compound; space group; functional; remark; net magnetic moment [μB per formula unit]
LaGaSe2; Pm; r²SCAN+rVV10; -; 0.00
PtZnSb; F-43m; r2SCAN meta-GGA; -; 0.00
Cr3CN; Cmcm; r2SCAN meta-GGA; -; 0.00
Ti2CoN2; I4/mmm; DFT (PBEsol); "doubtful; another spin order may be lower"; 0.59
NaBiO2; C2/c; r2SCAN meta-GGA; -; 0.00
Hf3CrN4; R-3m; r2SCAN meta-GGA; another spin order may be lower; 1.98
Ba8Nb8C7N8; P-4m2; r2SCAN meta-GGA; -; 0.00
K2NiCl6; P4/mmm; r²SCAN+rVV10; -; 0.00
CaZrO; I41md; r2SCAN meta-GGA; -; 0.00
NbBr4; Fdd2; r²SCAN+D4; -; 0.00
Mg3In2Si3O12; Ia-3d; r2SCAN meta-GGA; -; 0.00
BaCu6Ga6; P4/mbm; r2SCAN meta-GGA; -; 0.00
CsPbI3; P63/mmc; r²SCAN+rVV10; -; 0.00
EuOBr; P4/nmm; r²SCAN+SOC; -; 5.98
LiMgGa; P63/mmc; r2SCAN meta-GGA; -; 0.00
GdCrO4; I4122; r²SCAN+U; -; 8.00
Be2B2O5; P21; r2SCAN meta-GGA; -; 0.00
Cu2Si2S5; C2; r²SCAN+rVV10; -; 0.00
Eu2W3O12; C2/c; PBE0; -; 12.00
PdCo3; Fm-3m; DFT (PBEsol); another spin order may be lower; 5.73
NaFePt2; Pnma; r2SCAN meta-GGA; -; 0.00
Mn4FeCo3; P4/nmm; r2SCAN meta-GGA; -; 0.00
LuFe4P2; P42/mnm; r2SCAN meta-GGA; -; 10.17
SrThAs2; R-3m; r2SCAN meta-GGA; -; 0.00